Calculated properties

At the r2SCAN level, brookite TiO₂ (+3.6% shear strain between [001] and [100]) shows an average distance from each atom to its closest neighbor of 1.889 Å, a min. Ti–1NN distance of 1.863 Å and a distance from Ti to its farthest first-shell neighbor of 2.079 Å. At the HSE06 level, a (112̄0)-oriented CsAcTe₂ surface (R3̄m) (9.7 Å film) shows an average distance from each atom to its closest neighbor of 3.370 Å, a vertical distance between the film's topmost and bottommost nuclei of 7.630 Å and a minimum distance between any two atoms of 3.169 Å. At the r2SCAN level, a (010)-oriented Sc₃GeTe₂ surface (C2/c) (12.0 Å film) shows an average distance from each atom to its closest neighbor of 2.764 Å, a vertical distance between the film's topmost and bottommost nuclei of 10.75 Å and a minimum distance between any two atoms of 2.641 Å. According to PBEsol, NbMo₄Co (F4̄3m) (remark: not the ground state) has an average distance from each atom to its closest neighbor of 2.708 Å, a lattice parameter a of 7.249 Å and an average nearest-neighbor distance at the 6-coordinate Mo site of 2.563 Å. At the r2SCAN level, Mn₃Si (Pm3̄m) (on the lattice of Mn3Ge) shows an average distance from each atom to its closest neighbor of 2.675 Å and an average nearest-neighbor distance at the 12-coordinate Si site of 2.675 Å. According to r²SCAN+rVV10, a free-standing 2D crystal of Tl₅InS₄ (C2/m) (1 layer) has an average distance from each atom to its closest neighbor of 2.775 Å, a thickness between the outermost atoms of 6.459 Å, a lattice parameter a of 3.933 Å and a length of lattice vector b of 8.274 Å. According to HSE06, a (100)-oriented Cs₂RhF₄Cl₂ surface (I4/mmm) (6.9 Å film) has an average distance from each atom to its closest neighbor of 2.296 Å, a vertical distance between the film's topmost and bottommost nuclei of 5.962 Å and a minimum distance between any two atoms of 1.885 Å. At the r2SCAN level, Ga₂Al₃P₅ (R3m) (+3.6% uniaxial strain along [11-20], other dimensions held) shows an average distance from each atom to its closest neighbor of 2.379 Å, a min. P–1NN distance of 2.377 Å and a distance from P to its farthest first-shell neighbor of 2.412 Å. According to PBEsol, a (112̄0)-oriented Ru₂CoNi surface (P6̄m2) (5.2 Å film) has an average distance from each atom to its closest neighbor of 2.436 Å, a vertical distance between the film's topmost and bottommost nuclei of 3.760 Å and a minimum distance between any two atoms of 2.413 Å. According to PBEsol, a (110)-oriented Ni₃Fe surface (P4/mmm) (3.5 Å film) has an average distance from each atom to its closest neighbor of 2.370 Å, a vertical distance between the film's topmost and bottommost nuclei of 1.778 Å and a minimum distance between any two atoms of 2.347 Å. According to r2SCAN, Au₆ZnGa (Cmmm) (+2.25% shear strain between [010] and [100]) has an average distance from each atom to its closest neighbor of 2.745 Å, a min. Zn–1NN distance of 2.699 Å and a distance from Zn to its farthest first-shell neighbor of 3.073 Å. According to r2SCAN, Ba₂CuO₂F₂ (I4/mmm) (+3.6% shear strain between [110] and [001]) has an average distance from each atom to its closest neighbor of 2.382 Å, a min. F–1NN distance of 2.709 Å and a distance from F to its farthest first-shell neighbor of 2.927 Å. At the PBEsol level, a (100)-oriented Ba₃Al₄ surface (Immm) (11.4 Å film) shows an average distance from each atom to its closest neighbor of 2.963 Å, a vertical distance between the film's topmost and bottommost nuclei of 9.327 Å and a minimum distance between any two atoms of 2.543 Å. According to HSE06, Cs₂Rb₂AgAuP₂ (C2) (+2.4% shear strain between [010] and [100]) has an average distance from each atom to its closest neighbor of 3.001 Å, a min. P–1NN distance of 2.405 Å and a distance from P to its farthest first-shell neighbor of 2.452 Å. According to r2SCAN, CaLaAuCu (P3m1) (on the lattice of CaLaIrCu) has an average distance from each atom to its closest neighbor of 2.718 Å and an average nearest-neighbor distance at the 2-coordinate Au site of 2.527 Å. According to HSE06+D3, C2HgN2 (I-42d) (+3% shear strain between [110] and [001]) has an average distance from each atom to its closest neighbor of 1.332 Å, a min. N–1NN distance of 1.155 Å and a distance from N to its farthest first-shell neighbor of 1.156 Å. At the r2SCAN level, BaPtIrSi₂ (I4̄m2) (on the lattice of BaPtIrGe2) shows an average distance from each atom to its closest neighbor of 2.636 Å and an average nearest-neighbor distance at the 4-coordinate Si site of 2.416 Å. According to r2SCAN, Sc₂TiCu (P4/mmm) (-1.5% uniaxial strain along [001], other dimensions held) has an average distance from each atom to its closest neighbor of 2.864 Å, a min. Sc–1NN distance of 2.803 Å and a distance from Sc to its farthest first-shell neighbor of 3.113 Å. According to HSE06, hexagonal β-CuCNS (+2.25% shear strain between [0001] and [11-20]) has an average distance from each atom to its closest neighbor of 1.476 Å, a min. S–1NN distance of 1.656 Å and a distance from S to its farthest first-shell neighbor of 1.656 Å. At the r2SCAN level, ZrVW₂ (P4/mmm) (on the lattice of NbVW2) shows an average distance from each atom to its closest neighbor of 2.689 Å and an average nearest-neighbor distance at the 8-coordinate Zr site of 2.814 Å. At the PBEsol level, W₂SiGe (P2/m) (on the lattice of Ti2SiGe) shows an average distance from each atom to its closest neighbor of 2.522 Å and an average nearest-neighbor distance at the 12-coordinate W site of 2.793 Å. According to PBEsol, VCu (Pmma) (on the lattice of VPt) has an average distance from each atom to its closest neighbor of 2.633 Å and an average nearest-neighbor distance at the 12-coordinate Cu site of 2.691 Å. At the r2SCAN level, SrMgZn₂ (R3̄m) (on the lattice of SrMgCu2) shows an average distance from each atom to its closest neighbor of 2.757 Å and an average nearest-neighbor distance at the 7-coordinate Zn site of 2.759 Å. According to HSE06, a (010)-oriented CaYO₂Cl surface (C2/m) (5.9 Å film) has an average distance from each atom to its closest neighbor of 2.281 Å, a vertical distance between the film's topmost and bottommost nuclei of 4.323 Å and a minimum distance between any two atoms of 2.119 Å. At the PBEsol level, ScCr₄C₄ (I4/m) (on the lattice of YCr4C4) shows an average distance from each atom to its closest neighbor of 1.964 Å and an average nearest-neighbor distance at the 8-coordinate Sc site of 2.544 Å. At the r2SCAN level, HfZrGa₂ (I4̄m2) shows an average distance from each atom to its closest neighbor of 2.649 Å. According to r2SCAN, Sc₂Pd₂Ge₃ (Cmcm) (on the lattice of Sc2Ni2Ge3) has an average distance from each atom to its closest neighbor of 2.482 Å and an average nearest-neighbor distance at the 10-coordinate Pd site of 2.659 Å.